{"formula": "Bi2O6Zn", "sg": "No. 136", "xc": "r²SCAN", "R(450 nm) [%]": 22, "R(550 nm) [%]": 21, "R(633 nm) [%]": 21, "R(650 nm) [%]": 21}
{"formula": "Au2FeMn", "sg": "No. 139", "xc": "r²SCAN", "atomic volume [Å3/atom]": 15.8}